Calculated properties

Y3InP4 (Pm-3m) | LDA | unit cell volume 171.0 Å³ | number of atoms in the cell 8
strontium titanium trioxide (R-3, rhombohedral) | GGA-PBEsol | volume of the unit cell (hexagonal axes, 30 atoms) 389.9 Å³ | volume per atom 13.00 Å³
Sn3GeS4Se4 (P222, orthorhombic) | rVV10 | conventional cell volume (12 atoms) 362.9 Å³
TaNbO5 (P21/m, monoclinic) | r²SCAN | unit-cell volume (14 atoms) 194.7 Å³
Nb2Ga3Si (Fddd) | r²SCAN | cell volume V (Z = 8) 759.9 Å³
InB6Sb7 (R3, rhombohedral) | SevenNet-0+D3(BJ) (machine-learned potential) | cell volume V (hexagonal axes, 42 atoms) 815.2 Å³ | volume per atom 19.41 Å³
palladium(IV) chloride (I41md, tetragonal) | GGA-PBEsol | volume of the conventional unit cell (20 atoms) 435.9 Å³
MgSc2In (Pmmm, orthorhombic) | r2SCAN+SOC | unit cell volume (Z = 1) 90.56 Å³